Simulation summary

compound	symmetry	theory	mean Bader basin volume (Ba) [Å³]	mean Bader basin volume (Rh) [Å³]	mean Bader basin volume (Si) [Å³]
monoclinic BaRh₂Si₂	P2₁/c	r2SCAN	25.6	22.6	15.8